First-principles data

When triclinic B15Ni8O32Sc [P1] is calculated with r2SCAN+U, the unit cell volume (Z = 1) is 444.1 Å³ and the volume per atom is 7.930 Å³. We ran PET-OMat-S (machine-learned potential) on monoclinic CGe4 [C2/m] and found that its unit cell volume (20 atoms) is 370.6 Å³. We ran GGA-PBEsol on tetragonal CaHfN2 [P4/nmm] and found that its unit cell volume (8 atoms) is 123.7 Å³. We ran mBEEF on A15 CoV3 and found that its unit cell volume (Z = 2) is 97.84 Å³. We ran AM05 on LaCu2Ga3 [P6/mmm] and found that its unit cell volume (6 atoms) is 101.0 Å³. We ran r2SCAN meta-GGA on orthorhombic Ag3Al10Cu2Pt [Amm2] and found that its unit cell volume (32 atoms) is 490.5 Å³. We ran SevenNet-l3i5 (machine-learned potential) on orthorhombic Hg3Pd4 [Immm] and found that its unit cell volume (14 atoms) is 248.6 Å³ and its volume per atom is 17.76 Å³. We ran r2SCAN meta-GGA on tetragonal CrPd6Sn [P4/mmm] and found that its unit cell volume is 123.2 Å³ and its number of atoms in the cell is 8. When rhombohedral SiTeY2 [R-3m] is calculated with HSE06 hybrid DFT, the unit cell volume (hexagonal axes, 12 atoms) is 327.8 Å³. We ran MACE-MPA-0 (machine-learned potential) on cubic Cu3Ga [Pm-3m] and found that its unit cell volume is 50.70 Å³, its number of atoms in the cell is 4 and its volume per atom is 12.67 Å³. When trigonal Bi2N2O2Si [P-3m1] is calculated with GGA-PBEsol, the unit cell volume (Z = 1) is 117.0 Å³ and the volume per atom is 16.71 Å³. When monoclinic GeO6Te2 [P2_1/c] is calculated with r2SCAN meta-GGA, the unit cell volume (18 atoms) is 276.1 Å³ and the volume per atom is 15.34 Å³. When orthorhombic InO3Sc [Ibca] is calculated with r2SCAN meta-GGA, the unit cell volume is 1002 Å³ and the number of formula units Z is 16. When rutile O2W is calculated with r2SCAN meta-GGA, the unit cell volume (6 atoms) is 65.92 Å³. When NaHf4Cu2Si4As2Se2Cl [I4/mmm] is calculated with r2SCAN+rVV10, the unit cell volume is 572.2 Å³ and the number of atoms in the cell is 32. We ran BEEF-vdW on Ge2S3Te [Pm] and found that its unit cell volume is 145.4 Å³ and its number of formula units Z is 1. We ran r2SCAN meta-GGA on orthorhombic BaCa2Ge2Sr [Pmn2_1] and found that its unit cell volume (12 atoms) is 383.6 Å³. When tetragonal C2TaV [P4/mmm] is calculated with PET-OMAD-S (machine-learned potential), the unit cell volume is 39.96 Å³, the number of formula units Z is 1 and the volume per atom is 9.991 Å³. When spinel CdCr2Se4 [Fd-3m] is calculated with r2SCAN+rVV10, the unit cell volume is 1246 Å³ and the number of formula units Z is 8. We ran r2SCAN meta-GGA on cubic Ga6O12SeSr4 [I-43m] and found that its unit cell volume is 867.1 Å³, its number of formula units Z is 2 and its volume per atom is 18.85 Å³. When orthorhombic AlNbW [Fmm2] is calculated with r2SCAN+SOC, the unit cell volume (Z = 12) is 593.5 Å³. We ran rVV10 on Td-Te2W and found that its unit cell volume is 326.9 Å³ and its number of atoms in the cell is 12. We ran PBEsol+D3(BJ) on triclinic InSe [P-1] (remark: doubtful: it relaxed to a cell whose proportions differ from the given one's by over 8%) and found that its unit cell volume (4 atoms) is 97.18 Å³ and its volume per atom is 24.30 Å³. When rhombohedral SbSiTe3 [R-3] is calculated with r2SCAN+rVV10, the unit cell volume (hexagonal axes) is 972.9 Å³ and the number of atoms in the cell is 30. We ran r2SCAN meta-GGA on cubic Ca3GaO [Pm-3m] and found that its unit cell volume is 108.5 Å³, its number of atoms in the cell is 5 and its volume per atom is 21.69 Å³. We ran SOGGA on cubic Ni3S4Zn [P-43m] and found that its unit cell volume is 123.4 Å³ and its number of formula units Z is 1. We ran SevenNet-0 (machine-learned potential) on orthorhombic Al2CaHfO6 [Imm2] and found that its unit cell volume (20 atoms) is 203.2 Å³. When Cr3Si-type Mo3Pt is calculated with GGA-PBEsol, the unit cell volume (Z = 2) is 121.8 Å³. When triclinic HfS5TeZr2 [P1] is calculated with r2SCAN+D3(BJ), the unit cell volume (Z = 1) is 220.4 Å³ and the volume per atom is 24.49 Å³. We ran r2SCANh on monoclinic Ga2S3 [Cc] and found that its unit cell volume is 438.0 Å³ and its number of formula units Z is 4. When orthorhombic LiO5PTi [Aem2] is calculated with r2SCAN meta-GGA, the unit cell volume (32 atoms) is 349.4 Å³ and the volume per atom is 10.92 Å³. When monoclinic Ga3InO6 [Cm] is calculated with GGA-PBE, the unit cell volume is 236.2 Å³ and the number of formula units Z is 2.